First-principles data

compound  space group  method  remark  total spin moment [μB/formula unit]
pyrochlore Y2V2O7  -  r2SCAN+rVV10  -  2.00
orthorhombic WSi  Cmcm  r²SCAN  -  0.00
rhombohedral ScLaBiFeO6  R3  HSE  not the ground state  5.0
tetragonal TbFe2H2  I-4  GGA-PBE  4f moments left out  3.31
Co3AuN  Pm-3m  r²SCAN  -  5.07
triclinic BaAl2HfO6  P-1  r²SCAN  -  0.00
rhombohedral MgMn6Se5Te2  R3m  HSE  not the ground state  30.00
orthorhombic NdGeH  Cmcm  r²SCAN  4f moments left out  0.00
Sc2O  Pn-3m  r2SCAN+rVV10  -  0.00
hexagonal ScTaAl3C4  P-6m2  GGA-PBE  -  0.00
Sc2MnFeCGe2  Cm  LDA  other calculations of this phase find no net moment  0.79
rhombohedral BaMn2Cr2F12  R3m  r²SCAN  the magnetic order is undecided  16.00
trigonal KVWBr6  P312  r2SCAN+U  the magnetic order is undecided  6.00
monoclinic Mg6InGa3  P21/m  r²SCAN  -  0.00
tetragonal TiTa2Ru3  P4/mmm  r²SCAN  -  0.00
Ge3SiO8  Cmmm  HSEsol  -  0.00
cubic Fe2VSn  Fm-3m  optB86b-vdW  in its own antiferromagnetic order  0.00
kesterite Cu2ZnGeS4  I-4  r²SCAN  -  0.00
W4B6O15  R3  r2SCAN+U  -  0.00
cubic CoGe  Pm-3m  GGA-PBE  -  0.86
orthorhombic AlOCl  Pmmn  r2SCAN+D4  -  0.00
Tl4HgTe3  I4/mcm  r2SCAN+rVV10  -  0.00
tetragonal Li2FeInO4  I-4m2  r2SCAN+U  -  0.00
tetragonal Ce3Ni4Si4  I4/mmm  r²SCAN  -  2.4
Th2IrP2  I4/mmm  r²SCAN  -  0.00
Sc4SbTe3  R-3m  r2SCAN+rVV10  -  0.00
hexagonal HfWC2  P63/mmc  r²SCAN  -  0.00
Gd3Bi2O8  Cm  r²SCAN  -  0.00
tetragonal Sr4CaO5  I4/m  PBE0  -  0.00
Ga6MoO12  R-3  r²SCAN  -  0.00
tetragonal Ta5CrRu4  P4/mmm  r²SCAN  -  0.53
tetragonal Sr3Ga2O6  I4/mmm  r²SCAN  -  0.00